DFT results

compound	space group	method	unit cell volume [Å³]	number of formula units Z
Cu4In3GaO8	P-3m1, trigonal	DFT-PBEsol	208.0	1